| crystal | space group | functional | temperature coefficient of resistivity at 300 K [% per K] | electrical resistivity at 77 K [micro-ohm cm] | ρ_wire (8 nm, 300 K, best of three axes) [micro-ohm cm] | current-weighted electron mean free path at 300 K [nm] | Drude relaxation time at 300 K [fs] | κel at 300 K from the Wiedemann–Franz relation [W/(m·K)] |
|---|---|---|---|---|---|---|---|---|
| samarium rhodium germanide (SmRhGe) | No. 62 | r2SCAN | 0.35 | 14 | 74 | 3.2 | 7.3 | 9.9 |
| titanium niobium nitride (Ti₇NbN₈) | No. 225 | r2SCAN | 0.41 | 2.8 | 32 | 2.6 | 3.7 | 27 |
| TaNb2Mo3 | P4/mmm | r2SCAN | 0.38 | 0.60 | 14 | 15 | 16 | 150 |
| Ho₄PdGa₁₂ intermetallic | No. 229 | r2SCAN | 0.35 | 4.7 | 57 | 11 | 15 | 28 |
| LuNiAl intermetallic | No. 189 | r2SCAN | 0.36 | 4.7 | 19 | 4.7 | 9.1 | 27 |
| NiCu₃ intermetallic | No. 12 | r2SCAN | 0.37 | 0.35 | 11 | 30 | 45 | 260 |
| Sc₃P₂Te | No. 194 | r2SCAN | 0.40 | 1.7 | 27 | 15 | 29 | 39 |
| KHg2-type SrAl₂ | - | r2SCAN | 0.38 | 3.5 | 41 | 22 | 31 | 27 |
| zirconium titanium nitride (ZrTiN₂) | No. 123 | r2SCAN | 0.39 | 3.2 | 27 | 2.8 | 3.2 | 29 |
| D03 TaW₃ | - | PBEsol+SOC | 0.37 | 0.65 | 20 | 23 | 22 | 150 |
| HfAg intermetallic | No. 129 | r2SCAN | 0.35 | 3.2 | 29 | 8.5 | 15 | 43 |
| Sr₂IrPt₃Al₄ intermetallic | No. 115 | PBEsol+SOC | 0.36 | 4.9 | 39 | 7.1 | 13 | 26 |